At the DFT-PBEsol level, KNaMgSiS4 in I222 (remark: doubtful: the cell and its end members may not have kept one structure) shows an excess enthalpy over a mechanical mixture of I-42m Na2MgSiS4 and I-42m K2MgSiS4 of 7.430 meV per atom.